First-principles data

LaCu3Si2 (C2/m) | DFT (r2SCAN) | unscreened free-carrier plasma energy ħω_p 3.78 eV | minimum unscreened ħω_p over polarizations 2.79 eV | lowest plasmon frequency 14.86 eV | αs (opaque sample) 44 % | visible light transmittance of a 10 nm film 27 % | spectral extent of optical hyperbolicity 0.00 eV
CdMgS2 (P3m1), at 300 K | DFT (r2SCAN) | size of cubic forces relative to harmonic forces in per cent for classical thermal motion 23 | percentage share of four-phonon interactions in the scattering of heat-conducting phonons 17 | coherence contribution to lattice thermal conductivity in percent 0.00
cubic GeTe(100)/CaIn2P2(10-10) | r2SCAN+rVV10 | work of separation per unit area 0.46 J/m2 | minimum atom–atom distance between film and substrate 2.95 Å | interfacial dipole shift 0.42 eV
LiIr4Al3 (I4/mmm) | r2SCAN+rVV10 | modulus of rigidity 136 GPa | tensile modulus 342 GPa